Calculated properties

| Formula | Functional | Extinction ratio of the wire-grid polarizer at 193 nm [dB] | Transmittance of the wire-grid polarizer at 193 nm [%] |
|---|---|---|---|
| dolomite-type B₂BaO₆Sn | Meep, on r2SCAN with the gap of HSE06 | 1.8 | 86 |